Calculated properties

When CsOsBr6 (R-3m) is calculated with GGA-PBEsol, the conventional cell volume (hexagonal axes, Z = 3) is 846.7 Å³.

We ran MACE-MPA-0 (machine-learned potential) on SnNi2Ag (Pmm2, #25) and found that its conventional cell volume (Z = 2) is 119.8 Å³.

We ran GGA-PBEsol on SnCdCu2S2Se2 (Fmm2, #42) and found that its conventional cell volume (Z = 4) is 715.3 Å³ and its volume per atom is 22.35 Å³.

We ran r²SCAN on Pb6Te2SSe3 (Cm, #8) and found that its conventional cell volume is 772.8 Å³ and its number of formula units Z is 2.

We ran r²SCAN on MoCrIr6 (P4/mmm) and found that its conventional cell volume is 113.2 Å³, its number of formula units Z is 1 and its volume per atom is 14.15 Å³.

When PbHgCu2SSe3 (Cm, #8) is calculated with GGA-PBEsol, the conventional cell volume (Z = 2) is 384.9 Å³.

When Ni3N (P6322) is calculated with HSE, the conventional cell volume is 76.51 Å³ and the number of atoms in the cell is 8.

We ran Stillinger-Weber (force field) on Hg6SSe2Te3 (Pmm2, #25) and found that its conventional cell volume (Z = 1) is 362.8 Å³.